Simulation summary

Compound & Space group & Functional & Result \\
\hline
SnTeO4 & Pnc2 & r2SCAN meta-GGA & electron effective mass for density of states calculations 0.41 m_0; conduction band effective density of states Nc at 300 K 6.6e+18 cm⁻³; energy separation to the next conduction band 1.07 eV; hole effective mass mh* 1.4 m_0; m*_DOS,h 1.9 m_0; effective density of states in the valence band at 300 K 6.5e+19 cm⁻³ \\
potassium indium tungstate & P-3m1 & r2SCAN meta-GGA & electron effective mass for density of states calculations 11 m_0; conduction band effective density of states Nc at 300 K 8.9e+20 cm⁻³; energy separation to the next conduction band 0.22 eV; hole effective mass mh* 3.6 m_0; m*_DOS,h 9.5 m_0; effective density of states in the valence band at 300 K 7.4e+20 cm⁻³ \\
CsRbTl2Cl4 & P2/m & r2SCAN+rVV10 & electron effective mass for density of states calculations 0.51 m_0; conduction band effective density of states Nc at 300 K 9e+18 cm⁻³; energy separation to the next conduction band 0.59 eV; hole effective mass mh* 2.0 m_0; m*_DOS,h 2.6 m_0; effective density of states in the valence band at 300 K 1e+20 cm⁻³ \\
Na3Ni2SnO6 & P-1 & r2SCAN+U & electron effective mass for density of states calculations 5.4 m_0; conduction band effective density of states Nc at 300 K 3.2e+20 cm⁻³; energy separation to the next conduction band of the same spin 0.02 eV; exchange splitting between the conduction band minima of the two spin channels 1.89 eV; hole effective mass mh* 4.4 m_0; m*_DOS,h 4.5 m_0 \\
CaPbBi2O6 & R3 & r2SCAN meta-GGA & electron effective mass for density of states calculations 20 m_0; conduction band effective density of states Nc at 300 K 2.2e+21 cm⁻³; energy separation to the next conduction band 1.33 eV; hole effective mass mh* 11 m_0; m*_DOS,h 13 m_0; effective density of states in the valence band at 300 K 1.1e+21 cm⁻³ \\
K3NaAg2Sb2 & Pm & r2SCAN+rVV10 & electron effective mass for density of states calculations 0.47 m_0; conduction band effective density of states Nc at 300 K 8.1e+18 cm⁻³; energy separation to the next conduction band 0.28 eV; hole effective mass mh* 1.6 m_0; m*_DOS,h 1.5 m_0; effective density of states in the valence band at 300 K 4.7e+19 cm⁻³ \\
PbAlSbO6 & P-31c & r2SCAN meta-GGA & electron effective mass for density of states calculations 0.20 m_0; conduction band effective density of states Nc at 300 K 2.2e+18 cm⁻³; energy separation to the next conduction band 2.27 eV; hole effective mass mh* 5.7 m_0; m*_DOS,h 23 m_0; effective density of states in the valence band at 300 K 2.8e+21 cm⁻³ \\
RbYHgO3 & P21/m & r2SCAN meta-GGA & electron effective mass for density of states calculations 1.0 m_0; conduction band effective density of states Nc at 300 K 2.6e+19 cm⁻³; energy separation to the next conduction band 0.42 eV; hole effective mass mh* 3.7 m_0; m*_DOS,h 6.4 m_0; effective density of states in the valence band at 300 K 4e+20 cm⁻³ \\